Computed values

compound & space group & method & remark & net moment per formula unit [μB] \\
\hline
Ti$_4$ON & I4$_1$md & r²SCAN+rVV10 & - & 0.00 \\
NiCu12Ga3 & P4/mmm & DFT (r2SCAN) & - & 0.00 \\
UPtGa & P$\bar{6}$2m & SOGGA & other calculations of this phase find no net moment & 1.97 \\
SrZn$_2$As$_2$ & P$\bar{3}$m1 & hybrid DFT (HSE06) & - & 0.00 \\
Fe$_4$NiGa$_5$ & P4/mmm & LDA (VWN) & another spin order may be lower & 2.00 \\
BaRh$_2$Sb$_2$ & I4/mmm & r²SCAN+rVV10 & - & 0.00 \\
GaAlO$_2$ & Pna2$_1$ & DFT (r2SCAN) & - & 0.00 \\
Bi$_2$O$_2$(SO$_4$) & C2/c & hybrid DFT (HSE06) & - & 0.00 \\
C15 LaPt$_2$ & - & r²SCAN+rVV10 & - & 0.00 \\
GaCr$_3$S$_6$ & R3 & DFT (r2SCAN) & - & 9.0 \\
Ca$_2$Cu$_3$Ga$_6$ & R$\bar{3}$c & DFT (r2SCAN) & - & 0.00 \\
Y$_7$Zr & Fm$\bar{3}$m & DFT (r2SCAN) & - & 0.00 \\
KSrZn$_2$F$_8$ & I$\bar{4}$ & DFT (r2SCAN) & - & 1.00 \\
Fe$_4$Ni & I4/mmm & revPBE & another spin order may be lower & 10.74 \\
YRh$_3$As & I4mm & DFT (r2SCAN) & - & 0.00 \\
Mn(BF$_4$)$_2$ & Pnma & r²SCAN+U & the magnetic order is undecided & 0.00 \\
BaMnO3 & P63mc & LAK & in its own antiferromagnetic order & 0.00 \\
K2CuIO6 & P-3m1 & DFT (r2SCAN) & - & 0.00 \\
Lu$_3$C$_2$ & P$\bar{3}$m1 & r²SCAN+D4 & the magnetic order is undecided & 0.92 \\
CeMgPN & R$\bar{3}$m & DFT (r2SCAN) & - & 0.00 \\
CaZnPF & R$\bar{3}$m & DFT (r2SCAN) & - & 0.00 \\
Mn$_3$Sn & P6$_3$/mmc & r²SCAN+rVV10 & other calculations of this phase find no net moment & 11.04 \\
Hf2Nb2VN5 & I4/mmm & PW91 & another spin order may be lower & 1.21 \\
Sr3Ca5Ni & P3m1 & DFT (PBE) & - & 0.00 \\